* CsKBeBr$_4$ (P2$_1$/m): r2SCAN+rVV10 distance to the convex hull 0.0 meV atom⁻¹, cohesive energy E$_c$ 3.36 eV atom⁻¹, theoretical density 3.74 g/cm³
* EuAlTeO$_6$ (P312): DFT (r2SCAN) distance to the convex hull 0.0 meV atom⁻¹, cohesive energy E$_c$ 5.18 eV atom⁻¹, theoretical density 6.06 g/cm³, ΔH$_f$ (incl. SOC) -2.388 eV atom⁻¹
* CsTbCdTe$_3$ (Cmcm): r2SCAN+rVV10 (remark: 4f levels left out) distance to the convex hull 0.0 meV atom⁻¹, theoretical density 5.89 g/cm³, ΔH$_f$ (incl. SOC) -1.296 eV atom⁻¹; vs experiment: density 5.883 g/cm³ (orthorhombic, calculated from X-ray cell)
* K$_2$CeEr$_2$S$_6$ (C2/m): r2SCAN+rVV10 (remark: 4f levels left out) distance to the convex hull 40 meV atom⁻¹, theoretical density 4.09 g/cm³
* RbLuSe$_2$ (P6$_3$/mmc): r2SCAN+rVV10 distance to the convex hull 0.0 meV atom⁻¹, cohesive energy E$_c$ 4.68 eV atom⁻¹, theoretical density 6.02 g/cm³
* GdCrIrO$_6$ (P-31c): r2SCAN+U distance to the convex hull 51 meV atom⁻¹, theoretical density 7.46 g/cm³, ΔH$_f$ (incl. SOC) -2.146 eV atom⁻¹
* BaCoOsO$_6$ (P312): r2SCAN+U distance to the convex hull 27 meV atom⁻¹, theoretical density 6.32 g/cm³, ΔH$_f$ (incl. SOC) -1.714 eV atom⁻¹
* Ba$_2$CuF$_6$ (Cmce): r2SCAN+U distance to the convex hull 0.0 meV atom⁻¹, theoretical density 5.51 g/cm³
* RbCaCdBr$_5$ (C2/c): r2SCAN+rVV10 distance to the convex hull 54 meV atom⁻¹, cohesive energy E$_c$ 3.20 eV atom⁻¹, theoretical density 3.72 g/cm³
* Tl$_3$TbTm$_2$Se$_6$ (C2/m): r2SCAN+rVV10 (remark: 4f levels left out) distance to the convex hull 0.0 meV atom⁻¹, theoretical density 7.83 g/cm³, ΔH$_f$ (incl. SOC) -1.567 eV atom⁻¹
* La4Au2O9 (Pbcn): DFT (r2SCAN) distance to the convex hull 7 meV atom⁻¹, cohesive energy E$_c$ 5.84 eV atom⁻¹, theoretical density 7.79 g/cm³, ΔH$_f$ (incl. SOC) -2.649 eV atom⁻¹
* cobaltite (cobalt sulfarsenide): DFT (r2SCAN) distance to the convex hull 6 meV atom⁻¹, cohesive energy E$_c$ 3.99 eV atom⁻¹, theoretical density 6.41 g/cm³; vs experiment: density 6.33 g/cm³
* C$_{11}$H$_{11}$NO$_5$ (P-1): r2SCAN+rVV10 distance to the convex hull 356 meV atom⁻¹, cohesive energy E$_c$ 4.87 eV atom⁻¹, theoretical density 1.58 g/cm³
* C$_{11}$H$_{16}$O$_2$ (P2$_1$): r2SCAN+rVV10 distance to the convex hull 122 meV atom⁻¹, cohesive energy E$_c$ 4.64 eV atom⁻¹, theoretical density 1.28 g/cm³
* Ag$_2$HF$_3$ (P-1): DFT (r2SCAN) distance to the convex hull 38 meV atom⁻¹, cohesive energy E$_c$ 3.10 eV atom⁻¹, theoretical density 6.02 g/cm³
* C$_6$H$_{14}$O$_2$S$_2$ (P-1): r2SCAN+rVV10 distance to the convex hull 140 meV atom⁻¹, cohesive energy E$_c$ 4.04 eV atom⁻¹, theoretical density 1.42 g/cm³
* AgCrTiS$_4$ (I2$_1$2$_1$2$_1$): DFT (r2SCAN) distance to the convex hull 4 meV atom⁻¹, cohesive energy E$_c$ 4.33 eV atom⁻¹, theoretical density 4.14 g/cm³
* C$_6$H$_{16}$Br$_4$Cu$_2$N$_2$ (P2$_1$/c): r2SCAN+rVV10 distance to the convex hull 77 meV atom⁻¹, cohesive energy E$_c$ 3.88 eV atom⁻¹, theoretical density 2.88 g/cm³
* calcium orthoborate (P-1): DFT (r2SCAN) distance to the convex hull 59 meV atom⁻¹, cohesive energy E$_c$ 6.33 eV atom⁻¹, theoretical density 3.09 g/cm³; vs experiment: Ca3(BO3)2 (R-3c): density 3.1 g/cm³
* K3CaNp2O9 (P3m1): r2SCAN+U distance to the convex hull 59 meV atom⁻¹, theoretical density 5.50 g/cm³
* Rb$_2$Hg(CN)$_4$ (Fd-3m): r2SCAN+rVV10 distance to the convex hull 289 meV atom⁻¹, cohesive energy E$_c$ 4.77 eV atom⁻¹, theoretical density 2.81 g/cm³, ΔH$_f$ (incl. SOC) -0.009 eV atom⁻¹; vs experiment: Rb2Hg(CN)4 (α, R-3c): density 2.881 g/cm³
* SrIr$_2$O$_6$ (P-31m): DFT (r2SCAN) distance to the convex hull 13 meV atom⁻¹, cohesive energy E$_c$ 5.08 eV atom⁻¹, theoretical density 7.46 g/cm³, ΔH$_f$ (incl. SOC) -1.433 eV atom⁻¹
* Pb2V2O7 (P21/c): DFT (r2SCAN) distance to the convex hull 0.0 meV atom⁻¹, cohesive energy E$_c$ 5.36 eV atom⁻¹, theoretical density 6.32 g/cm³, ΔH$_f$ (incl. SOC) -2.130 eV atom⁻¹; vs experiment: density 6.38 g/cm³ (chervetite, calculated from X-ray cell), formation enthalpy -2.01 eV/atom (298 K)
* Ba2Cu2ThSe5 (C2/m): r2SCAN+rVV10 distance to the convex hull 0.0 meV atom⁻¹, cohesive energy E$_c$ 4.94 eV atom⁻¹, theoretical density 6.50 g/cm³, ΔH$_f$ (incl. SOC) -1.680 eV atom⁻¹